DFT results

C13H12Cl2O6Zn (P-1) by r2SCAN+rVV10 shifted to the HSE06 gap -> refractive index at 589 nm for light polarized at 17° to b 1.66, RI at 589 nm (vibration direction 33° from a) 1.81, index of refraction at 589 nm almost perpendicular to the ab-plane 1.97
C₁₂H₁₄B₂F₈N₂ (P2₁/c, monoclinic) by r2SCAN+rVV10 shifted to the HSE06 gap -> index of refraction at 589 nm for light polarized 49° from the c-axis 1.71, index of refraction for b-polarized light (589 nm) 1.72, RI at 589 nm (vibration direction 36° from a) 1.78
Tl2SrFeBr6 (P-1) by r2SCAN+U+rVV10 shifted to the HSE06 gap -> RI at 589 nm (vibration direction 29° from a) 2.03, index of refraction at 589 nm for light polarized 6° from the c-axis 2.04, refractive index at 589 nm for light polarized at 50° to b 2.06
MgBaSbH (P3m1, trigonal) by r2SCAN+rVV10 shifted to the HSE06 gap -> n⊥c (λ = 589 nm) 3.30, refractive index n in the crystallographic c direction at λ = 589 nm 3.08
USrKCl₆ (P-31c, trigonal) by r2SCAN+U shifted to the HSE06 gap -> n⊥c (λ = 589 nm) 1.68, refractive index n in the crystallographic c direction at λ = 589 nm 1.65
C₁₅H₂₁NO₃ (P2₁, monoclinic) by r2SCAN+rVV10 shifted to the HSE06 gap -> index of refraction for b-polarized light (589 nm) 1.69, n(589 nm, E ⊥ ab) 1.69, refractive index along the a axis at 589 nm 1.79
ScNaB₁₄ (Imma, orthorhombic) by r2SCAN shifted to the HSE06 gap -> refractive index along the a axis at 589 nm 3.34, index of refraction for b-polarized light (589 nm) 3.88, refractive index n in the crystallographic c direction at λ = 589 nm 3.16
Na₃OsO₆H₂ (P2₁/m, monoclinic) by r2SCAN shifted to the HSE06 gap -> index of refraction at 589 nm for light polarized 18° from the c-axis 2.02, index of refraction for b-polarized light (589 nm) 2.22, RI at 589 nm (vibration direction 46° from a) 2.22
TiHf₇O₁₆ (P-1, triclinic) by r2SCAN shifted to the HSE06 gap -> index of refraction at 589 nm for light polarized 44° from the c-axis 2.09, RI at 589 nm (vibration direction 39° from a) 2.16, refractive index at 589 nm for light polarized at 35° to b 2.17
CH5N5O (Fdd2) by r2SCAN+rVV10 shifted to the HSE06 gap -> refractive index along the a axis at 589 nm 1.70, index of refraction for b-polarized light (589 nm) 1.78, refractive index n in the crystallographic c direction at λ = 589 nm 1.57
ReCd₃Na₃O₈ (R-3m, rhombohedral) by r2SCAN shifted to the HSE06 gap -> n⊥c (λ = 589 nm) 2.47, refractive index n in the crystallographic c direction at λ = 589 nm 2.06
KAgZrSeS2 (P21/m) by r2SCAN shifted to the HSE06 gap -> RI at 589 nm (vibration direction 18° from a) 2.62, index of refraction for b-polarized light (589 nm) 3.05, index of refraction at 589 nm for light polarized 37° from the c-axis 3.13
RbAgRuBr6 (C2) by r2SCAN+rVV10 shifted to the HSE06 gap -> index of refraction for b-polarized light (589 nm) 1.96, refractive index along the a axis at 589 nm 2.01, refractive index n in the crystallographic c direction at λ = 589 nm 2.13
SnCr₂Cs₃Cl₉ (C2, monoclinic) by r2SCAN+U+rVV10 shifted to the HSE06 gap -> RI at 589 nm (vibration direction 19° from a) 2.07, index of refraction for b-polarized light (589 nm) 2.11, index of refraction at 589 nm for light polarized 17° from the c-axis 2.19